{"formula": "In2Y2SeS3", "sg": "P3m1, #156", "xc": "r2SCAN+rVV10", "volume [Å³/atom]": 25.9}
{"formula": "CoCa3C4", "sg": "C2/m, #12", "xc": "HSEsol", "volume [Å³/atom]": 14.9}
{"formula": "CuPd6W", "sg": "P4/mmm, #123", "xc": "r2SCAN", "volume [Å³/atom]": 14.5}
{"formula": "AgBiCoF6", "sg": "P-31c", "xc": "r2SCAN+U", "volume [Å³/atom]": 15.3}
{"formula": "NbMnSr2O6", "sg": "I4/mmm, #139", "xc": "r2SCAN+U", "volume [Å³/atom]": 12.6}
{"formula": "Hg2CdMgSe4", "sg": "R3m, #160", "xc": "HSE06", "volume [Å³/atom]": 28.6}
{"formula": "IrRuO5", "sg": "C2221, #20", "xc": "r2SCAN+rVV10", "volume [Å³/atom]": 10.4}
{"formula": "C3H3BrN2O3", "sg": "P21/m, #11", "case": "(100) in-plane biaxial strain of -0.5%", "xc": "r2SCAN+D3(BJ)", "volume [Å³/atom]": 11.7}